Computed values

With r2SCAN+rVV10, we obtain for AgCSO$_3$F$_3$ (space group R$\bar{3}$) a rigidity modulus of 6.0 GPa, an E-modulus of 16.2 GPa, a Poisson's ratio of 0.34, a ρ$_{calc}$ of 3.43 g/cm3, a bulk modulus under hydrostatic loading of 16.4 GPa and a universal anisotropic index of 0.41.
Calculations on ZnInAlO$_4$ (space group Cmcm) with DFT (r2SCAN) yield a rigidity modulus of 69.8 GPa, an E-modulus of 185 GPa, a Poisson's ratio of 0.32, a ρ$_{calc}$ of 5.59 g/cm3, a bulk modulus under hydrostatic loading of 172 GPa and a universal anisotropic index of 0.92.
Calculations on Ca$_2$RuAgN (space group P4/mmm) with DFT (r2SCAN) yield a rigidity modulus of 43.9 GPa, an E-modulus of 112 GPa, a Poisson's ratio of 0.28, a ρ$_{calc}$ of 5.25 g/cm3, a bulk modulus under hydrostatic loading of 71.4 GPa and a universal anisotropic index of 2.6.
Calculations on V3S4 (space group C2/m) with r2SCAN+U yield a rigidity modulus of 60 GPa and an E-modulus of 145 GPa.
Calculations on Rb2PbF6 (space group P-3m1) with DFT (r2SCAN) yield a rigidity modulus of 14.3 GPa, an E-modulus of 36.6 GPa, a Poisson's ratio of 0.28, a ρ$_{calc}$ of 5.20 g/cm3, a bulk modulus under hydrostatic loading of 27.4 GPa and a universal anisotropic index of 0.12.
With r2SCAN+rVV10, we obtain for Sc4GeS2 (space group Cmcm) a rigidity modulus of 53 GPa and an E-modulus of 135 GPa.
Calculations on Sc$_7$Rh$_2$Te$_2$ (space group Imm2) with DFT (r2SCAN) yield a rigidity modulus of 35 GPa and an E-modulus of 91 GPa.
With r2SCAN+U, we obtain for MgMnFeTaO$_6$ (space group R3) a rigidity modulus of 78 GPa and an E-modulus of 203 GPa.
With r2SCAN+rVV10, we obtain for C$_{10}$H$_6$BrN$_3$S (space group P$\bar{1}$) a rigidity modulus of 4.5 GPa, an E-modulus of 12.0 GPa, a Poisson's ratio of 0.32, a ρ$_{calc}$ of 1.90 g/cm3, a bulk modulus under hydrostatic loading of 10.8 GPa and a universal anisotropic index of 8.9.
Calculations on Mg$_2$Rh$_3$Ga (space group P4/mmm) with DFT (r2SCAN) yield a rigidity modulus of 80.7 GPa, an E-modulus of 205 GPa, a Poisson's ratio of 0.27, a ρ$_{calc}$ of 8.28 g/cm3, a bulk modulus under hydrostatic loading of 150 GPa and a universal anisotropic index of 0.08.
In the lab, Na5P3O10 (phase not stated) shows a density of 2.52 g/cm³. Calculations on Na$_5$P$_3$O$_{10}$ (space group C2/c) with DFT (r2SCAN) yield a rigidity modulus of 24.2 GPa, an E-modulus of 62.4 GPa, a Poisson's ratio of 0.29, a ρ$_{calc}$ of 2.59 g/cm3, a bulk modulus under hydrostatic loading of 48.9 GPa and a universal anisotropic index of 0.61.
Calculations on ordered Sr$_{0.5}$Ca$_{1.5}$Al$_3$O$_6$ (space group R3m) with DFT (r2SCAN) yield a rigidity modulus of 30 GPa and an E-modulus of 75 GPa.
With DFT (r2SCAN), we obtain for PbFeIO$_6$ (space group P312) a rigidity modulus of 41.7 GPa, an E-modulus of 110 GPa, a Poisson's ratio of 0.32, a ρ$_{calc}$ of 6.36 g/cm3, a bulk modulus under hydrostatic loading of 92.4 GPa and a universal anisotropic index of 1.1.
With DFT (r2SCAN), we obtain for SrNi$_5$ (space group P6/mmm) a rigidity modulus of 59.8 GPa, an E-modulus of 155 GPa, a Poisson's ratio of 0.30, a ρ$_{calc}$ of 7.46 g/cm3, a bulk modulus under hydrostatic loading of 125 GPa and a universal anisotropic index of 0.24.
Calculations on Y$_2$IrSi (space group Amm2) with DFT (r2SCAN) yield a rigidity modulus of 32 GPa and an E-modulus of 86 GPa.
With DFT (r2SCAN), we obtain for PtSnO$_4$ (space group I4/m) a rigidity modulus of 19 GPa and an E-modulus of 52 GPa.
Calculations on Mn5GeB2 (space group I4/mcm) with DFT (r2SCAN) yield a rigidity modulus of 111 GPa and an E-modulus of 257 GPa.
With DFT (r2SCAN), we obtain for FePt2Cu (space group I4/mmm) a rigidity modulus of 84 GPa and an E-modulus of 223 GPa.
With DFT (r2SCAN), we obtain for WPdAu (space group P4/nmm) a rigidity modulus of 44.0 GPa, an E-modulus of 123 GPa, a Poisson's ratio of 0.40, a ρ$_{calc}$ of 16.8 g/cm3, a bulk modulus under hydrostatic loading of 200 GPa and a universal anisotropic index of 3.3.
Calculations on Sc3WFe8 (space group R3m) with DFT (r2SCAN) yield a rigidity modulus of 84.8 GPa, an E-modulus of 211 GPa, a Poisson's ratio of 0.24, a ρ$_{calc}$ of 7.54 g/cm3, a bulk modulus under hydrostatic loading of 137 GPa and a universal anisotropic index of 0.13.
Calculations on PrFe$_4$B$_4$ (space group P4$_2$/n) (non-spin-polarized) with DFT (r2SCAN) yield a rigidity modulus of 142 GPa and an E-modulus of 354 GPa.
Calculations on Ba$_3$FeUSe$_6$ (space group R$\bar{3}$c) with r2SCAN+rVV10 yield a rigidity modulus of 28.5 GPa, an E-modulus of 72.0 GPa, a Poisson's ratio of 0.26, a ρ$_{calc}$ of 6.23 g/cm3, a bulk modulus under hydrostatic loading of 50.1 GPa and a universal anisotropic index of 0.13.
Experiment gives PbO (Pbcm) a density of 9.641 g/cm³ (massicot, 300 K, X-ray cell volume) and a bulk modulus of 22.7 GPa (massicot, single crystal, isothermal, single-crystal XRD compression). Calculations on massicot (PbO) with r2SCAN+rVV10 yield a rigidity modulus of 14.8 GPa, an E-modulus of 38.0 GPa, a Poisson's ratio of 0.28, a ρ$_{calc}$ of 9.64 g/cm3, a bulk modulus under hydrostatic loading of 24.9 GPa and a universal anisotropic index of 7.5.
Calculations on La3BiO6 (space group R-3) with DFT (r2SCAN) yield a rigidity modulus of 40.7 GPa, an E-modulus of 110 GPa, a Poisson's ratio of 0.35, a ρ$_{calc}$ of 6.61 g/cm3, a bulk modulus under hydrostatic loading of 120 GPa and a universal anisotropic index of 0.30.
Calculations on CdBeS$_2$ (space group Pna2$_1$) with r2SCAN+rVV10 yield a rigidity modulus of 34 GPa and an E-modulus of 89 GPa.
With DFT (r2SCAN), we obtain for ZnSnF6 (space group Fm-3m) a rigidity modulus of 34.8 GPa and an E-modulus of 92.6 GPa.
Calculations on AlCH (space group P4/nmm) with r2SCAN+rVV10 yield a rigidity modulus of 37 GPa and an E-modulus of 89 GPa.
Calculations on PbMg$_2$Cl$_6$ (space group P$\bar{3}$1m) with DFT (r2SCAN) yield a rigidity modulus of 16 GPa and an E-modulus of 42 GPa.
With r2SCAN+rVV10, we obtain for C$_{14}$H$_{13}$PS (space group P2$_1$) a rigidity modulus of 5.0 GPa, an E-modulus of 12.9 GPa, a Poisson's ratio of 0.29, a ρ$_{calc}$ of 1.38 g/cm3, a bulk modulus under hydrostatic loading of 10.3 GPa and a universal anisotropic index of 0.81.
With DFT (r2SCAN), we obtain for Mn$_6$Ga$_{29}$ (space group P$\bar{1}$) a rigidity modulus of 51.9 GPa, an E-modulus of 127 GPa, a Poisson's ratio of 0.23, a ρ$_{calc}$ of 6.70 g/cm3, a bulk modulus under hydrostatic loading of 77.1 GPa and a universal anisotropic index of 0.08.
With DFT (r2SCAN), we obtain for LiNb$_{10}$O$_{18}$ (space group P2$_1$/c) a rigidity modulus of 84.9 GPa, an E-modulus of 219 GPa, a Poisson's ratio of 0.29, a ρ$_{calc}$ of 5.71 g/cm3, a bulk modulus under hydrostatic loading of 167 GPa and a universal anisotropic index of 0.78.
With DFT (r2SCAN), we obtain for TiIrO$_4$ (space group Pc) a rigidity modulus of 88.3 GPa, an E-modulus of 238 GPa, a Poisson's ratio of 0.35, a ρ$_{calc}$ of 7.93 g/cm3, a bulk modulus under hydrostatic loading of 257 GPa and a universal anisotropic index of 1.6.